{"formula": "PtGdGe", "sg": "Pnma", "xc": "r²SCAN", "abs(C_Q) for Ge [MHz]": 31.9, "position of the highest-frequency peak in the germanium NQR spectrum [MHz]": 5.32}
{"formula": "Al3Pd2Sc", "sg": "P6/mmm", "xc": "r²SCAN", "abs(C_Q) for Pd [MHz]": 3.39, "position of the highest-frequency peak in the palladium NQR spectrum [MHz]": 1.02, "V_zz(Al) [×10²¹ V/m²]": 2.22, "η_Q(Al)": 0.88, "abs(C_Q) for Al [MHz]": 7.86, "position of the highest-frequency peak in the aluminum NQR spectrum [MHz]": 2.12}
{"formula": "K2SrMnBr6", "sg": "P21/c", "xc": "r2SCAN+U+rVV10", "abs(C_Q) for Sr [MHz]": 5.56, "position of the highest-frequency peak in the strontium NQR spectrum [MHz]": 0.918, "V_zz(Mn) [×10²¹ V/m²]": 0.62, "η_Q(Mn)": 0.29, "abs(C_Q) for Mn [MHz]": 4.95, "position of the highest-frequency peak in the manganese NQR spectrum [MHz]": 1.46}
{"formula": "Sc2Sr3O5Cl2", "sg": "I4/mmm", "xc": "r²SCAN", "abs(C_Q) for Cl [MHz]": 2.28, "position of the highest-frequency peak in the chlorine NQR spectrum [MHz]": 1.14}
{"formula": "InZnDy", "sg": "P63/mmc", "xc": "r²SCAN", "abs(C_Q) for In [MHz]": 151, "position of the highest-frequency peak in the indium NQR spectrum [MHz]": 25.1}
{"formula": "Sr2LaAl2Sb4", "sg": "C2/m", "xc": "r2SCAN+rVV10", "abs(C_Q) for La [MHz]": 33.3, "position of the highest-frequency peak in the lanthanum NQR spectrum [MHz]": 7.09, "V_zz(Al) [×10²¹ V/m²]": -1.34, "η_Q(Al)": 0.19, "abs(C_Q) for Al [MHz]": 4.75, "position of the highest-frequency peak in the aluminum NQR spectrum [MHz]": 1.42}
{"formula": "HgCs2GeTe4", "sg": "I-42m", "xc": "r2SCAN+rVV10", "abs(C_Q) for Ge [MHz]": 7.53, "position of the highest-frequency peak in the germanium NQR spectrum [MHz]": 1.26, "V_zz(Te) [×10²¹ V/m²]": 52.3, "η_Q(Te)": 0.85}
{"formula": "Mg2Co5InB2", "sg": "P4/mbm", "xc": "r²SCAN", "abs(C_Q) for In [MHz]": 74.0, "position of the highest-frequency peak in the indium NQR spectrum [MHz]": 12.3, "V_zz(B) [×10²¹ V/m²]": 0.51, "η_Q(B)": 0.67, "abs(C_Q) for B [MHz]": 0.499, "position of the highest-frequency peak in the boron NQR spectrum [MHz]": 0.267}
{"formula": "Ba2LaCu3O6", "sg": "P4/mmm", "xc": "r2SCAN+U", "abs(C_Q) for La [MHz]": 56.4, "position of the highest-frequency peak in the lanthanum NQR spectrum [MHz]": 12.1}
{"formula": "RbLiScBr5", "sg": "C2/c", "xc": "r2SCAN+rVV10", "abs(C_Q) for Li [MHz]": 0.032, "position of the highest-frequency peak in the lithium NQR spectrum [MHz]": 0.017, "V_zz(Sc) [×10²¹ V/m²]": 1.27, "η_Q(Sc)": 0.46, "abs(C_Q) for Sc [MHz]": 6.73, "position of the highest-frequency peak in the scandium NQR spectrum [MHz]": 1.41}
{"formula": "CoZn2AsO6", "sg": "C2/c", "xc": "r2SCAN+U", "abs(C_Q) for Co [MHz]": 35.5, "position of the highest-frequency peak in the cobalt NQR spectrum [MHz]": 7.54, "V_zz(As) [×10²¹ V/m²]": -3.72, "η_Q(As)": 0.53, "abs(C_Q) for As [MHz]": 28.0, "position of the highest-frequency peak in the arsenic NQR spectrum [MHz]": 14.6}
{"formula": "NaH2ICl8", "sg": "C2/m", "xc": "r2SCAN+rVV10", "abs(C_Q) for H [MHz]": 0.156, "position of the highest-frequency peak in the hydrogen NQR spectrum [MHz]": 0.118, "V_zz(I) [×10²¹ V/m²]": -4.42, "η_Q(I)": 0.04, "abs(C_Q) for I [MHz]": 73.6, "position of the highest-frequency peak in the iodine NQR spectrum [MHz]": 22.1}